Calculated properties

HSE gives InGa2AlAsP3 (Cm) (remark: doubtful: it includes the strain energy of another functional's geometry) a mixing enthalpy with respect to P-42m InGa2AlP4 and P-42m InGa2AlAs4 of 5.610 meV atom⁻¹.